## niobium iron antimonide half-Heusler
GW (G0W0 from PBEsol) results
calculated Eg (direct): 0.908 eV

## strontium pyrotantalate (Sr2Ta2O7) (Cmc21, orthorhombic)
r²SCAN results
calculated minimum direct energy gap: 3.50 eV
expt.: Sr2Ta2O7 (Cmcm): band gap 4.6 eV (powder)